Calculated properties

Pt$_2$B (R3m), (0001) surface; DFT (r2SCAN); surface energy per unit area: 1.68 J/m2
Ba$_8$MnGe (P4/nmm), (001) surface; DFT (r2SCAN); surface energy per unit area: 0.22 J/m2
K2PO3F (Pnma), (100) surface, ending in K over F; DFT (r2SCAN); surface energy per unit area: 0.36 J/m2
Au$_2$ZrAl (Pmmn), (100) surface; DFT (r2SCAN); surface energy per unit area: 1.37 J/m2
NiAl (P3m1), (11-20) surface, 8.2 Å film; DFT (LDA) (remark: doubtful: it includes the strain energy of another functional's geometry); surface energy per unit area: 1.82 J/m2
Fe$_3$Co$_4$Ge$_2$ (P-3m1), (10-10) surface, FeCoGe-terminated, with FeCo$_2$ beneath; DFT (r2SCAN); surface energy per unit area: 2.15 J/m2
NaCl-type silver iodide, (221) surface; r2SCAN+rVV10 (remark: perhaps lowered by a distortion); surface energy per unit area: 0.26 J/m2
rubidium dihydrogen phosphite (RbH$_2$PO$_3$) (P2$_1$/c), (011) surface, H-terminated, with H and O beneath; DFT (r2SCAN); surface energy per unit area: 0.18 J/m2
YAgSe$_2$ (P-42$_1$m), (001) surface, 8.6 Å film; SevenNet-0+D3(BJ) (machine-learned potential); surface energy per unit area: 0.65 J/m2
Mg$_3$ZnS$_4$ (P-43m), (331) surface; DFT (r2SCAN); surface energy per unit area: 0.82 J/m2
NaFeAl$_4$O$_8$ (P2/m), (001) surface; r2SCAN+U (remark: perhaps lowered by a distortion); surface energy per unit area: 1.12 J/m2
Zr$_2$Sn (P4/nmm), (100) surface, 10.2 Å film; hybrid DFT (HSE06) (remark: doubtful: it includes the strain energy of another functional's geometry); surface energy per unit area: 1.85 J/m2
Ti5GaSb2 (I4/mcm), (411) surface; DFT (r2SCAN); surface energy per unit area: 1.71 J/m2
CaCd2P2 (P-3m1), (20-21) surface; DFT (r2SCAN); surface energy per unit area: 0.69 J/m2
Hg$_8$Zn$_3$TiTe$_{12}$ (P1), (11-1) surface; r2SCAN+rVV10; surface energy per unit area: 0.32 J/m2
Sc2S3 (Fddd), (010) surface, 5.1 Å film; DFT (PBEsol); surface energy per unit area: 0.55 J/m2
FePt$_2$TaO$_8$ (Immm), (100) surface; r2SCAN+U; surface energy per unit area: 1.28 J/m2
HgAl4O7 (C2/c), (111) surface; DFT (r2SCAN); surface energy per unit area: 1.28 J/m2
BaSrPtGe (R3m), (11-20) surface, 8.8 Å film; DFT (r2SCAN); surface energy per unit area: 0.61 J/m2
B1 yttrium arsenide, (110) surface, YAs-terminated, with YAs beneath; DFT (r2SCAN); surface energy per unit area: 1.46 J/m2
calcium bismuth tantalate (CaBi$_2$Ta$_2$O$_9$) (C2/m), (11-1) surface; r2SCAN+rVV10; surface energy per unit area: 1.21 J/m2
Zn$_2$BeO$_3$ (Imm2), (110) surface, terminated by half a plane of O, with Zn beneath; DFT (r2SCAN); surface energy per unit area: 1.54 J/m2
Na$_{13}$Cd$_3$ (Amm2), (100) surface; r2SCAN+rVV10; surface energy per unit area: 0.30 J/m2
Lu6Ni2Ga (Immm), (011) surface, no spin; DFT (r2SCAN); surface energy per unit area: 1.36 J/m2